{"formula": "PdNi", "sg": "P3m1", "case": "(11-20) surface, 6.6 Å film", "xc": "SevenNet-l3i5 (machine-learned potential)", "surface formation energy [J/m²]": 1.60}